## AlLiSi₄O₁₀ in P2/c
DFT (r2SCAN) results
formation enthalpy: -3.03 eV/atom
observed: AlLiSi4O10 (petalite): formation enthalpy = -4886.5 kJ/mol (298.15 K)